DFT results

r2SCAN+rVV10 gives Rb2SmYSe4 (P2/m) (remark: 4f levels left out) an energy above the ground-state hull of 2 meV atom⁻¹ and a density of 4.90 g/cc.

r²SCAN gives K₂LiGaAs₂ (No. 64) an energy above the ground-state hull of 0.0 meV atom⁻¹, an atomisation energy per atom of 2.70 eV per atom and a density of 3.41 g/cc.